Simulation summary

Task: estimate the PBEsol+DMFT result for CoPdNi2N (P4/mmm).
Answer: γ 90.90 mJ/(mol K²)

Q: What does r2SCAN give for bismuth copper oxide (BiCu3O6) (Cmmm)?
A: The energy above the convex hull is 95 meV atom⁻¹, the cohesive energy Ec is 3.82 eV per atom, the total DOS at the Fermi energy is 0.24 per eV per atom, the γ_band is 5.7 mJ/(mol K²), the density ρ is 7.36 g/cc and the energy of formation including the spin-orbit interaction is -0.670 eV per atom.

Q: What does PBEsol+DMFT give for the Hf-Mn-Fe compound Hf2Mn3Fe (P63/mmc)?
A: The γ is 88.26 mJ/(mol K²).

Q: What does r2SCAN give for the Nb-Au compound Nb2Au (Fmmm)?
A: The energy above the convex hull is 8 meV atom⁻¹, the cohesive energy Ec is 5.59 eV per atom, the total DOS at the Fermi energy is 0.65 per eV per atom, the γ_band is 4.62 mJ/(mol K²), the density ρ is 12.04 g/cc and the energy of formation including the spin-orbit interaction is -0.182 eV per atom.

Task: estimate the r2SCAN result for LaCoRu (Imma).
Answer: energy above the convex hull 74 meV atom⁻¹, cohesive energy Ec 5.07 eV per atom, total DOS at the Fermi energy 0.62 per eV per atom, γ_band 4.38 mJ/(mol K²) and density ρ 9.06 g/cc

Q: What does r2SCAN give for the Ba-Sr-In compound BaSr3In3 (R-3m)?
A: The energy above the convex hull is 66 meV atom⁻¹, the cohesive energy Ec is 2.53 eV per atom, the total DOS at the Fermi energy is 0.78 per eV per atom, the γ_band is 12.88 mJ/(mol K²) and the density ρ is 4.49 g/cc.

Task: estimate the PBEsol+DMFT result for the Ti-Ag-Al compound TiAgAl5 (P4/mmm).
Answer: γ 7.119 mJ/(mol K²)

Task: estimate the PBEsol+DMFT result for HfTi2PtAu2Al3 (Amm2).
Answer: γ 10.017 mJ/(mol K²)

Q: What does PBEsol+DMFT give for the Hf-Co-Li compound Hf3Co2Li3 (P-62m)?
A: The γ is 14.008 mJ/(mol K²).

Q: What does r2SCAN give for the Co-Cu-Ga compound Co3Cu2Ga8 (Cmmm)?
A: The energy above the convex hull is 62 meV atom⁻¹, the cohesive energy Ec is 3.57 eV per atom, the total DOS at the Fermi energy is 0.35 per eV per atom, the γ_band is 10.7 mJ/(mol K²) and the density ρ is 7.79 g/cc.

Q: What does PET-OMAD-S (machine-learned potential) give for potassium hafnium niobium oxide (K2HfNbO6) (Fm-3m)?
A: The lowest zone-centre optic mode frequency (negative when imaginary) is 137.6 cm^-1, the average linear thermal expansion coefficient at 300 K is 4.694 10⁻⁶/K, the Grüneisen parameter at 300 K is 0.859, the CP(T = 300 K) is 211.9 J/(mol K) and the S(298.15 K) is 243.7 J/(mol K).

Task: estimate the PET-OMAD-S (machine-learned potential) result for scandium sulfide (Sc3S) (Cmcm).
Answer: lowest zone-centre optic mode frequency (negative when imaginary) 119.7 cm^-1, average linear thermal expansion coefficient at 300 K 12.11 10⁻⁶/K, Grüneisen parameter at 300 K 1.342, CP(T = 300 K) 93.52 J/(mol K) and S(298.15 K) 114.72 J/(mol K)

Q: What does r2SCAN give for Sc8C2O (C2/m)?
A: The energy above the convex hull is 91 meV atom⁻¹, the cohesive energy Ec is 5.42 eV per atom, the total DOS at the Fermi energy is 0.43 per eV per atom, the γ_band is 11.0 mJ/(mol K²) and the density ρ is 3.31 g/cc.

Q: What does r²SCAN+rVV10 give for ordered FeSe0.5S0.5 (P4mm)?
A: The vibrational entropy S_vib at T = 50 K is 6.8 J/(mol K), the vibrational entropy S_vib at T = 100 K is 19.8 J/(mol K), the vibrational entropy S_vib at T = 200 K is 43.8 J/(mol K), the vibrational entropy S_vib at T = 298 K is 61.0 J/(mol K), the vibrational entropy S_vib at T = 600 K is 94.2 J/(mol K) and the vibrational entropy S_vib at T = 1000 K is 119.4 J/(mol K).

Q: What does r²SCAN+rVV10 give for Y3PTe2 (P-3m1)?
A: The energy above the convex hull is 34 meV atom⁻¹, the cohesive energy Ec is 5.32 eV per atom, the total DOS at the Fermi energy is 0.40 per eV per atom, the γ_band is 5.70 mJ/(mol K²), the density ρ is 5.72 g/cc and the energy of formation including the spin-orbit interaction is -1.712 eV per atom.

Q: What does harmonic phonons (r²SCAN+U, with PBEsol+U's Born charges) give for Ca6MnSc(BO3)6 (P-1)?
A: The r2SCAN+U top-to-bottom frequency ratio of the first phonon gap (1 if gapless) is 1.22, the zero-point energy (r2SCAN+U) is 91.1 meV atom⁻¹, the vibrational entropy at 298 K (r2SCAN+U) is 554 J/(mol K) and the harmonic isochoric heat capacity at 298 K from r2SCAN with a Hubbard U correction is 531 J/(mol K).

Task: estimate the r2SCAN result for In6AsO12 (R-3).
Answer: CV at 50 K 70 J/(mol K), CV at 100 K 169 J/(mol K), CV at 200 K 304 J/(mol K), CV at 298 K 376 J/(mol K), CV at 600 K 445 J/(mol K) and CV at 1000 K 464 J/(mol K)

Task: estimate the PBEsol+DMFT result for gold copper bromide (AuCuBr6) (P-3).
Answer: γ 18.560 mJ/(mol K²)

Q: What does r2SCAN give for the Ba-Sr-Ag-Au compound BaSrAgAu (F-43m)?
A: The energy above the convex hull is 63 meV atom⁻¹, the cohesive energy Ec is 3.01 eV per atom, the total DOS at the Fermi energy is 0.74 per eV per atom, the γ_band is 7.00 mJ/(mol K²), the density ρ is 7.16 g/cc and the energy of formation including the spin-orbit interaction is -0.479 eV per atom.

Q: What does r2SCAN give for sodium calcium ruthenium oxide (NaCa3RuO6) (R-3c)?
A: The vibrational entropy S_vib at T = 50 K is 8 J/(mol K), the vibrational entropy S_vib at T = 100 K is 45 J/(mol K), the vibrational entropy S_vib at T = 200 K is 139 J/(mol K), the vibrational entropy S_vib at T = 298 K is 219 J/(mol K), the vibrational entropy S_vib at T = 600 K is 388 J/(mol K) and the vibrational entropy S_vib at T = 1000 K is 524 J/(mol K).

Q: What does PET-OMAD-S (machine-learned potential) give for Y4SbAs3 (Pm-3m)?
A: The average linear thermal expansion coefficient at 300 K is 11.03 10⁻⁶/K, the Grüneisen parameter at 300 K is 1.442, the CP(T = 300 K) is 194.08 J/(mol K) and the S(298.15 K) is 289.60 J/(mol K).

Q: What does PBEsol+DMFT give for tantalum ruthenium silicide (TaRu5Si4) (P4/mmm) ((110) in-plane biaxial strain of +0.75%)?
A: The γ is 8.25 mJ/(mol K²).

Task: estimate the r²SCAN+rVV10, harmonic, at constant volume result for KTi7C26S14 (P3).
Answer: harmonic heat capacity CV at 298 K (r2SCAN) 706 J/(mol K)

Task: estimate the r2SCAN result for the Th-Co compound Th2Co7 (R-3m).
Answer: energy above the convex hull 46 meV atom⁻¹, cohesive energy Ec 5.04 eV per atom, total DOS at the Fermi energy 1.04 per eV per atom, γ_band 22.05 mJ/(mol K²), density ρ 10.87 g/cc and energy of formation including the spin-orbit interaction -0.057 eV per atom

Q: What does r2SCAN give for scandium tantalum carbide (ScTa2C3) (Immm)?
A: The energy above the convex hull is 0.0 meV atom⁻¹, the cohesive energy Ec is 7.96 eV per atom, the total DOS at the Fermi energy is 0.23 per eV per atom, the γ_band is 3.30 mJ/(mol K²), the density ρ is 10.77 g/cc and the energy of formation including the spin-orbit interaction is -0.826 eV per atom.

Task: estimate the r2SCAN result for Sc4NBr3Cl2 (C2/m).
Answer: energy above the convex hull 39 meV atom⁻¹, cohesive energy Ec 4.66 eV per atom, total DOS at the Fermi energy 0.15 per eV per atom, γ_band 3.6 mJ/(mol K²) and density ρ 3.92 g/cc

Task: estimate the PBEsol+DMFT result for nickel gallium boride (Ni3GaB) (R-3m).
Answer: γ 6.395 mJ/(mol K²)

Task: estimate the r2SCAN result for scandium silicide (Sc5Si6) (Cmmm).
Answer: energy above the convex hull 29 meV atom⁻¹, cohesive energy Ec 5.14 eV per atom, total DOS at the Fermi energy 0.37 per eV per atom, γ_band 9.6 mJ/(mol K²) and density ρ 3.34 g/cc

Q: What does PBEsol give for Ti6In2CN (Fm-3m)?
A: The average linear thermal expansion coefficient at 300 K is 7.398 10⁻⁶/K, the Grüneisen parameter at 300 K is 1.474, the CP(T = 300 K) is 218.0 J/(mol K) and the S(298.15 K) is 249.9 J/(mol K).

Q: What does r²SCAN+rVV10 give for amorphous SiO2-Al2O3 (molar ratio 94.7:5.3) (remark: a learned potential made the glass)?
A: The vibrational entropy at 300 K is 1.67 k_B per atom and the zero-point vibrational energy is 104 meV atom⁻¹.

Task: estimate the r2SCAN result for W3Mn20C6 (R-3m).
Answer: energy above the convex hull 167 meV atom⁻¹, cohesive energy Ec 4.54 eV per atom, total DOS at the Fermi energy 0.61 per eV per atom, γ_band 41.5 mJ/(mol K²), density ρ 9.15 g/cc and energy of formation including the spin-orbit interaction 0.092 eV per atom

Q: What does r2SCAN give for francium ytterbium fluoride (Fr2YbF4) (I4/mmm)?
A: The energy above the convex hull is 0.0 meV atom⁻¹, the total DOS at the Fermi energy is 0.55 per eV per atom, the γ_band is 9.10 mJ/(mol K²), the density ρ is 7.10 g/cc and the energy of formation including the spin-orbit interaction is -3.344 eV per atom.